Simulation summary

## HfO2 in Pmn21, no. 31, at 600 K
r²SCAN results
lattice thermal conductivity along the a axis: 7.0 W/(m·K)
κ_ph ∥ b: 5.0 W/(m·K)
κ_L along c: 6.9 W/(m·K)

## pyrochlore Lu2Sn2O7, neutral Vac_{O} defect
r²SCAN results
net moment change per monovacancy (ΔM_vac): 0.00 Bohr magnetons